Calculated properties

| Formula | Space group | Case | Method | Remark | Result | expt. |
|---|---|---|---|---|---|---|
| Zr3Pd2Al | P4/mmm, No. 123 | - | r²SCAN | - | unscreened Drude plasma frequency ħω_p 4.54 eV; smallest principal value of unscreened ħω_p 4.45 eV; lowest plasmon energy 13.12 eV; plasmonic figure of merit −ε′/ε″ at 633 nm 0.26; solar absorptance of an opaque sample 39 %; T_vis of a 10 nm film 28 % | - |
| Al2Si4O10(O2) | P-1, No. 2 | - | r2SCAN and r2SCAN+rVV10 | - | highest polar longitudinal optical phonon frequency 1221 cm^-1 | - |
| Li2Mo(PO4)2 | Cc, No. 9 | - | HSE | - | magnitude of the largest Mo magnetic moment within atomic spheres 1.08 μ_B | - |
| Ba2In7Ge | P-4m2, No. 115 | - | r²SCAN | - | ρ 6.44 g/cc | - |
| TiAu3 | P4/mmm | - | HSE | - | average DOS within approximately ±0.2 eV of the Fermi level 0.420 states/eV per atom; mean magnitude of the group velocity on the Fermi surface 8.234 10⁵ m/s | - |
| Ca2NiN2 | I4/mmm, No. 139 | at 600 K | r²SCAN | - | κ_ph 6.7 W m-1 K-1; isotopically pure lattice thermal conductivity 6.9 W m-1 K-1; lattice thermal conductivity at a grain size of 100 nm 5.3 W m-1 K-1; thermal diffusivity of the lattice 2.6 mm²/s; isochoric heat capacity per unit volume 2.56 MJ/(m³ K); heat-capacity-weighted anharmonic linewidth (% of frequency) 2.8 | - |
| Sr2Pd5Zn5 | Pmmm | - | r²SCAN | - | ΔE_f -0.6 eV/atom | - |
| orthorhombic La3TaO7(110)/SiO2(100) [P41212] junction | - | - | r2SCAN+rVV10 with HSE06 band edges | - | valence band step from SiO2 to La3TaO7 1.97 eV; conduction band step from SiO2 to La3TaO7 -0.65 eV | - |
| Ba3MgGa4 | Pmmn, No. 59 | - | r²SCAN | - | volume per atom 31 Å³ per atom | - |
| Tl2CaO4 | Cmcm, No. 63 | - | r²SCAN | - | E above hull 0.0 meV per atom; atomisation energy per atom 4.01 eV/atom; ρ 8.78 g/cc; formation energy per atom including spin-orbit coupling -1.467 eV/atom | - |
| Ag3BO3 | P63/mmc | - | HSE | - | calculated min. direct gap 1.60 eV; calculated SOC-corrected band gap 0.63 eV; calculated minimum vertical band gap in the presence of SOC 1.59 eV | - |
| Au2InAlTe4 | I-4 | (102) surface, ending in Au2InAlTe3 over Te, from the bulk band edges | HSE | - | surface electron affinity 4.6 eV | - |
| La2WN4 | Fddd, No. 70 | - | evGW@r2SCAN | - | calculated energy band gap 2.7 eV | - |
| omega-WB2 | - | isolated Cu solute atom | r²SCAN | it replaces W; with a chemical potential of -0.51 eV for the replaced atom | E_sol relative to the pure solute element 1.16 eV | - |
| amorphous B24Fe70Nb6 alloy | - | - | r²SCAN | a learned potential made the glass | mass density 7.357 g/cc; energy of formation from the elements -0.003 eV/atom | - |
| zinc-blende InP | F-43m | +2.4% uniaxial strain along [110], other dimensions held | GGA-PBEsol | - | total energy per atom referenced to zero strain 5.160 meV per atom; uniaxial stress (tension positive) 2.664 GPa | - |
| Y2NiRh3Ga4 | P-4m2, No. 115 | - | r²SCAN | - | yttrium electric field gradient (V_zz) 3.64 ×10²¹ V/m²; EFG asymmetry parameter η at the Y site 0.18; nickel electric field gradient (V_zz) 0.82 ×10²¹ V/m²; EFG asymmetry parameter η at the Ni site 0.00; unsigned quadrupole coupling constant (QCC) of Ni 3.22 MHz; highest Ni NQR frequency 1.61 MHz | - |
| alpha-Fe2O3 | R-3c | - | r2SCAN+U | - | ρ 5.23 g/cc | density = 5.24 g/cm³ (α, mineral) |
| CaZn2As2 | P-3m1, No. 164 | vacancy on the zinc sublattice, in the growth that favours it most | r2SCAN with HSE06 band edges | - | energy of formation for net charge 0 with the electron chemical potential at the VBM 1.26 eV; energy of formation for net charge -1 with the electron chemical potential at the VBM 1.28 eV; energy of formation for net charge -2 with the electron chemical potential at the VBM 1.34 eV | - |
| ErSi on Si(001), with segregated Al | - | - | r²SCAN | - | interfacial energy 0.97 J m⁻² | - |
| tetragonal CdZnTe2(100) [zincblende (110)]/orthorhombic In4Te3(010) junction | - | - | r2SCAN+rVV10 with HSE06 band edges | - | valence band step from In4Te3 to CdZnTe2 -0.48 eV; conduction band step from In4Te3 to CdZnTe2 0.59 eV | - |
| Sr12MgZn6 | Im-3, No. 204 | - | r²SCAN | - | bulk modulus B_0 18 GPa | - |
| CdTe | Pnma | - | r2SCAN+rVV10 | - | elastic modulus c11 40.5 GPa; elastic modulus c12 12.7 GPa; elastic modulus c13 0.5 GPa; elastic modulus c22 47.0 GPa; elastic modulus c23 17.9 GPa; elastic modulus c33 25.3 GPa | - |
| Al2SeS2 | I41md | - | r2SCAN+rVV10 and r2SCAN | - | electron Fröhlich coupling constant 0.851; electron polaron binding energy E_p 39 meV; electron polaron mass 0.44 m0; dimensionless Fröhlich hole–phonon coupling constant 2.09; E_bind of the hole polaron 97 meV; polaron mass for holes 3.4 m0 | - |